Computed values

## double perovskite Cs$_{2}$NaYBr$_{6}$
r2SCAN+rVV10 results
E$_{form}$: -2.11 eV per atom

## tetragonal barium chromium nickel arsenide BaCrNiAs$_{2}$ (I$\bar{4}$m2), +3.6% (100) biaxial strain
r2SCAN meta-GGA results
remark: doubtful
lowest ω$_{opt}$(Γ) (< 0 if imaginary): 69.09 cm^-1